Simulation summary

crystal & symmetry & case & method & result \\
\hline
K2YBiSeS3 & Pm & - & GGA-PBEsol & orientationally averaged electronic relative permittivity ε_r,∞ 6.315; mean long-wavelength refractive index 2.513 \\
CrB-type NbB & - & - & r2SCAN, from the optical spectrum & plasma frequency ω_p of the free electrons 4.88 eV \\
BaPdInAl₂ & I4mm & - & r2SCAN+SOC & heat of formation -0.55 eV/atom \\
CuAu-ordered Ga₀.₅Al₀.₅As & P-4m2 & - & r2SCAN + spin-orbit coupling & intrinsic thermopower at 900 K -388 uV/K \\
ordered Mg₀.₅Hg₀.₂₅Zn₀.₂₅Se₀.₂₅Te₀.₇₅ & Cm & - & DFT-LDA & hole effective mass (harmonic mean over directions) 0.133 mₑ \\
Cs3KHf2O6 & P-1 & - & r²SCAN & density 5.97 g/cm^3; E_compound − E_competing phases 10 meV per atom; atomisation energy per atom 5.42 eV/atom \\
Sc₄Ag₃Zn & P4/mmm & - & r²SCAN & shear elastic modulus 39.2 GPa; modulus of elasticity in tension 102 GPa; Poisson's ratio ν 0.30; density 6.04 g/cm^3; bulk modulus 87.3 GPa; universal anisotropic index 0.80 \\
C14H14F2N2OZn & P-1 & - & rVV10 & average electron effective mass 2.95 mₑ \\
Ti₂VGe₂ & P4/mbm & - & r²SCAN & shear elastic modulus 96 GPa; modulus of elasticity in tension 235 GPa \\
Nb3GaCN & P-3m1 & - & r²SCAN & average Nb Bader charge 1.43 e; average Ga Bader charge -0.65 e; average C Bader charge -1.83 e; average N Bader charge -1.80 e \\
ordered W₀.₅Mo₀.₅TeSe & P-6m2 & - & r2SCAN and r2SCAN+rVV10 & highest polar LO phonon frequency 297 cm^-1 \\
Ca₂PdGa & R3m & V_Pd× center, Pd-rich & r2SCAN+rVV10 & defect formation energy 1.93 eV \\
γ′-Co₄N & - & ε_[111] = +2%, uniaxial & PBEsol+DMFT & maximum dynamically screened moment of a d shell in the paramagnetic state 1.724 μB; largest unscreened (instantaneous) d-shell local moment 1.921 μB \\
PdCuPSeS & Cmc2₁ & - & PBEsol+DMFT & maximum dynamically screened moment of a d shell in the paramagnetic state 0.010 μB; largest unscreened (instantaneous) d-shell local moment 0.921 μB; quasiparticle mass enhancement factor m*/m_b 1.019 \\
La₂ZnNiO₆ & R-3 & (10-14) surface, spin polarization neglected & r2SCAN+U & surface energy γ 1.28 J/m^2 \\
Ba₃Te₂Se & Immm & - & r2SCAN+rVV10 & average electron effective mass 0.40 mₑ \\